Computed values

We ran DFT-LDA on hexagonal ZrPdSn (space group P6₃/mmc) and found that its unit-cell volume (6 atoms) is 109.4 Å³.
We ran PET-OMat-S (machine-learned potential) on monoclinic CuHgCo₂S₄ (space group P2/m) and found that its unit-cell volume is 139.2 Å³ and its number of atoms in the cell is 8.
When IrGe (space group Pnma) is calculated with r²SCAN, the volume of the conventional unit cell is 125.8 Å³ and the number of formula units Z is 4.
When orthorhombic CoO(OH) (space group Pnma) is calculated with r²SCAN+rVV10, the volume of the conventional unit cell is 113.9 Å³ and the number of formula units Z is 4.
When Y2C electride (space group R-3m) is calculated with HSE, the unit-cell volume (hexagonal axes) is 207.5 Å³ and the number of atoms in the cell is 9.
We ran r²SCAN+rVV10 on orthorhombic Mg₄InPSe₄ (space group Pmc2₁) and found that its cell volume (80 atoms) is 2076 Å³ and its volume per atom is 25.95 Å³.
We ran optB88-vdW on rocksalt HfC and found that its unit cell volume (Z = 4) is 100.4 Å³ and its volume per atom is 12.55 Å³.
When CdZnSSe (space group R3m) is calculated with PET-OMAD-S (machine-learned potential), the cell volume V (hexagonal axes) is 282.2 Å³ and the number of atoms in the cell is 12.
When orthorhombic perovskite YGaO₃ is calculated with r²SCAN, the unit cell volume (Z = 4) is 219.6 Å³ and the volume per atom is 10.98 Å³.
We ran r²SCAN on hexagonal ScCuSi (space group P6̄2m) and found that its cell volume (9 atoms) is 138.9 Å³ and its volume per atom is 15.43 Å³.
We ran r²SCAN on BaMg5Sb4 (space group P-3m1) and found that its volume of the conventional unit cell (20 atoms) is 586.6 Å³.
We ran r²SCAN on tetragonal Ta₃Ru₂Ti (space group P4/mmm) and found that its cell volume is 96.97 Å³ and its number of formula units Z is 1.
When rhombohedral TlS (space group R3̄m) is calculated with r²SCAN, the cell volume (hexagonal axes) is 303.6 Å³, the number of formula units Z is 6 and the volume per atom is 25.30 Å³.
We ran vdW-DF3-opt1 on monoclinic PbSiGe₂ (space group C2/m) and found that its unit cell volume (Z = 4) is 413.7 Å³ and its volume per atom is 25.86 Å³.
When CrF3 (space group R-3c) is calculated with PET-OMat-S (machine-learned potential), the unit cell volume (hexagonal axes) is 307.5 Å³, the number of formula units Z is 6 and the volume per atom is 12.81 Å³.
We ran r²SCAN on tetragonal LaIrC (space group P4₂/mmc) and found that its unit cell volume (6 atoms) is 114.7 Å³.
We ran WC on rhombohedral InNbO₃ (space group R3m) and found that its conventional cell volume (hexagonal axes) is 200.6 Å³, its number of formula units Z is 3 and its volume per atom is 13.37 Å³.
We ran HSE06+D3 on orthorhombic KCdP (space group Pnma) and found that its unit cell volume is 269.4 Å³ and its number of atoms in the cell is 12.
We ran EAM (force field) on tetragonal Ti₅CuNi₂ (space group I4/mmm) and found that its unit cell volume is 244.7 Å³ and its number of formula units Z is 2.
We ran GGA-PBEsol on orthorhombic CdLa₂ (space group Cmcm) and found that its cell volume is 369.4 Å³ and its number of atoms in the cell is 12.
We ran EAM (force field) on tetragonal Cu₂Co₃Ni₃ (space group P4mm) and found that its unit cell volume (8 atoms) is 89.62 Å³.
When trigonal Pb₂SiGe₃ (space group P3m1) is calculated with HSE03, the conventional cell volume (6 atoms) is 169.2 Å³.
When cubic HfVF₆ (space group Fm3̄m) is calculated with PET-OMat-S (machine-learned potential), the unit cell volume is 558.6 Å³, the number of atoms in the cell is 32 and the volume per atom is 17.46 Å³.
When tetragonal HfTe₄ (space group P4/mcc) is calculated with r²SCAN, the unit cell volume is 323.5 Å³ and the number of formula units Z is 2.
When tetragonal Rh₄Pt (space group I4/m) is calculated with HSE, the volume of the unit cell is 138.1 Å³ and the number of atoms in the cell is 10.
When tetragonal SnP is calculated with DFT-LDA, the conventional cell volume is 84.64 Å³ and the number of formula units Z is 2.
When rocksalt PbS is calculated with r²SCAN+rVV10, the unit-cell volume (Z = 4) is 208.7 Å³.
When Li2MgTiO4 (space group P2/m) is calculated with r²SCAN+rVV10, the volume of the unit cell is 71.36 Å³ and the number of atoms in the cell is 8.
We ran r²SCAN on hexagonal Zr₅Ga₃O (space group P6₃/mcm) and found that its conventional cell volume is 319.9 Å³ and its number of atoms in the cell is 18.
When trigonal Eu₂H₃Cl (space group P3̄m1) is calculated with r²SCAN, the unit cell volume (Z = 1) is 94.50 Å³ and the volume per atom is 15.75 Å³.
We ran r²SCAN on monoclinic VO(SeO₃) (space group P2₁/c) and found that its volume of the unit cell (Z = 4) is 310.1 Å³.
When trigonal GaAl₂As₂Sb (space group P3m1) is calculated with DFT-LDA, the cell volume (6 atoms) is 145.4 Å³.